Computed values

compound, space group, theory, cell volume (hexagonal axes) [Å³], number of formula units Z
Ba3Pd7Ga2, "R-3m, No. 166", DFT (r2SCAN), 743.4, 3